{"compound": "Mg4Cd3Se2S5", "space_group": "No. 119", "system": "N-for-Se substitution (N_Se)", "method": "r²SCAN, against HSE06's band edges", "defect's acceptor level, above the valence-band top [eV]": 0.64, "defect's deepest level, from the nearer band edge [eV]": 0.64}
{"compound": "ordered InAs0.75P0.25", "space_group": "No. 25", "system": "F at an interstitial site (F_i)", "method": "a hydrogen-like model (on r²SCAN+rVV10's band mass)", "remark": "a hydrogen-like estimate", "defect's acceptor level, above the valence-band top [eV]": 0.02, "defect's deepest level, from the nearer band edge [eV]": 0.02}
{"compound": "AgHg2InS4", "space_group": "No. 8", "system": "Zn-for-In substitution (Zn_In)", "method": "r²SCAN+rVV10, against HSE06's band edges", "defect's acceptor level, above the valence-band top [eV]": 0.04, "defect's deepest level, from the nearer band edge [eV]": 0.04}
{"compound": "ordered GaAs0.75P0.25", "space_group": "No. 215", "system": "C-for-As substitution (C_As)", "method": "a hydrogen-like model (on r²SCAN's band mass)", "remark": "a hydrogen-like estimate", "defect's acceptor level, above the valence-band top [eV]": 0.04, "defect's deepest level, from the nearer band edge [eV]": 0.04}